{"compound": "Cs2CeAsS3Cl2", "space_group": "Pnma", "method": "r2SCAN+rVV10", "energy separation to the next valence band of the same spin [eV]": 0.00, "energy distance to the opposite-spin VBM [eV]": 1.05}
{"compound": "K2CuBr4", "space_group": "P4/mmm", "method": "r2SCAN+rVV10", "energy separation to the next valence band of the same spin [eV]": 0.58}